Calculated properties

- monoclinic Ge$_{4}$SnSiN$_{8}$ (Pm): PET-OMAD-S (machine-learned potential) unit cell volume 177.3 Å³, number of atoms in the cell 14, volume per atom 12.67 Å³
- tetragonal TaAs (I4$_{1}$md): DFT-PBEsol unit cell volume 136.8 Å³, number of formula units Z 4
- monoclinic AlCu (P2/m): EAM (force field) (remark: doubtful: it relaxed to a cell whose proportions differ from the given one's by over 8%) conventional cell volume 87.04 Å³, number of atoms in the cell 6
- rhombohedral Hg$_{6}$CdSe$_{3}$Te$_{4}$ (R3m): DFT-PBEsol unit cell volume (hexagonal axes, Z = 3) 1348 Å³
- rhombohedral Hf$_{8}$PdZn$_{7}$F$_{48}$ (R$\bar{3}$): PBE0 unit-cell volume (hexagonal axes) 3130 Å³, number of formula units Z 3
- cubic PbSn$_{3}$S$_{4}$ (Pm$\bar{3}$m): DFT (LDA) unit-cell volume 187.1 Å³, number of formula units Z 1
- antiperovskite SnCa$_{3}$O (Pm$\bar{3}$m): DFT-PBEsol unit cell volume (5 atoms) 109.2 Å³
- rhombohedral MgSiN$_{2}$ (R$\bar{3}$m): r2SCANh unit-cell volume (hexagonal axes) 99.72 Å³, number of atoms in the cell 12
- monazite-type LaAsO$_{4}$: DFT-r2SCAN cell volume V 333.6 Å³, number of formula units Z 4
- orthorhombic Ca$_{2}$CO$_{3}$F$_{2}$ (Pbcn): DFT-r2SCAN conventional cell volume 372.8 Å³, number of formula units Z 4
- tetragonal Zn$_{2}$GeTe$_{4}$ (I$\bar{4}$2m): DFT-HSE06 volume of the unit cell 438.7 Å³, number of atoms in the cell 14
- Sc3InO (Pm-3m): PET-OMat-S (machine-learned potential) unit cell volume 88.64 Å³, number of atoms in the cell 5
- In3GaP4 (I-42m): r2SCAN+rVV10 unit cell volume 384.2 Å³, number of formula units Z 2
- chalcopyrite CdGeAs$_{2}$: AM05 unit-cell volume 403.1 Å³, number of atoms in the cell 16
- monoclinic InCuTe$_{2}$ (C2/m): PBE+D4 cell volume (8 atoms) 196.1 Å³
- tetragonal SnZnMg$_{2}$Se$_{4}$ (I$\bar{4}$2m): PET-OMAD-S (machine-learned potential) conventional cell volume 438.6 Å³, number of atoms in the cell 16
- monoclinic CoCd$_{2}$TeO$_{6}$ (P2$_{1}$/c): r2SCAN+U conventional cell volume 232.0 Å³, number of atoms in the cell 20, volume per atom 11.60 Å³
- SiS2-type BeBr$_{2}$: PBE+D3(BJ) unit cell volume 315.5 Å³, number of formula units Z 4
- rhombohedral Co$_{2}$Fe$_{8}$Si (R$\bar{3}$m): DFT-r2SCAN unit cell volume (hexagonal axes, 33 atoms) 373.6 Å³
- Mo (Im-3m): DFT-PBEsol unit cell volume 30.83 Å³, number of atoms in the cell 2
- β-PtO$_{2}$: rev-vdW-DF2 volume of the conventional unit cell 65.22 Å³, number of atoms in the cell 6
- rhombohedral CrAuS2 (R-3m): DFT-PBE (remark: not the ground state) unit-cell volume (hexagonal axes) 208.8 Å³, number of atoms in the cell 12, volume per atom 17.40 Å³
- YSnN2 (R-3m): MS-PBEl unit-cell volume (hexagonal axes) 176.9 Å³, number of formula units Z 3, volume per atom 14.74 Å³
- orthorhombic Pt$_{3}$MgO$_{6}$ (Cmmm): DFT-r2SCAN conventional cell volume 224.0 Å³, number of atoms in the cell 20
- Li2AgAl (F-43m): PET-MAD-S 1.6 (machine-learned potential) conventional cell volume (16 atoms) 247.2 Å³
- monoclinic SnGeSiO$_{6}$ (Cc): SevenNet-0 (machine-learned potential) cell volume (Z = 4) 473.0 Å³, volume per atom 13.14 Å³
- monoclinic GeP: DFT (LDA) conventional cell volume 457.4 Å³, number of formula units Z 12, volume per atom 19.06 Å³
- monoclinic C$_{10}$H$_{12}$I$_{8}$N$_{2}$Te (C2/c): r2SCAN+rVV10 cell volume (Z = 4) 2552 Å³
- tetragonal ordered AlP$_{0.5}$As$_{0.5}$ (P$\bar{4}$m2): DFT-PBE conventional cell volume 177.2 Å³, number of atoms in the cell 8
- Mg2ZrCu (P4/nmm): DFT-r2SCAN unit cell volume 156.8 Å³, number of formula units Z 2, volume per atom 19.60 Å³
- T2-phase Nb$_{5}$GeB$_{2}$: DFT-r2SCAN cell volume 461.4 Å³, number of atoms in the cell 32
- monoclinic FeNi (C2/m): PET-OMat-S (machine-learned potential) unit-cell volume 90.00 Å³, number of formula units Z 4